{"compound": "CaSrBa2Te4", "space_group": "P2/m, monoclinic", "method": "HSE06 hybrid DFT", "unit cell volume [Å³]": 313.4, "number of formula units Z": 1, "volume per atom [Å³]": 39.17}
{"compound": "Mg4LiSb3", "space_group": "P-31m, trigonal", "method": "r²SCAN+rVV10", "unit cell volume [Å³]": 394.4, "number of formula units Z": 2}
{"compound": "Al3NiRu2", "space_group": "P4/mmm, tetragonal", "method": "r2SCAN meta-GGA", "unit cell volume (6 atoms) [Å³]": 76.94, "volume per atom [Å³]": 12.82}
{"compound": "W2VNb", "space_group": "P2/m, monoclinic", "method": "SevenNet-l3i5 (machine-learned potential)", "cell volume [Å³]": 63.74, "number of formula units Z": 1}
{"compound": "Sc3As2S", "space_group": "P63/mmc, hexagonal", "method": "r2SCAN meta-GGA", "unit-cell volume (12 atoms) [Å³]": 238.8}
{"compound": "rhombohedral lanthanum aluminate", "space_group": "R-3c, rhombohedral", "method": "revPBE", "cell volume (hexagonal axes) [Å³]": 341.1, "number of atoms in the cell": 30}
{"compound": "CO2", "space_group": "P42/mnm", "method": "DFT-LDA", "cell volume V [Å³]": 68.46, "number of formula units Z": 2}
{"compound": "Sn2SSe2Te", "space_group": "Imm2, orthorhombic", "method": "DFT (PBEsol)", "cell volume V [Å³]": 648.2, "number of formula units Z": 4, "volume per atom [Å³]": 27.01}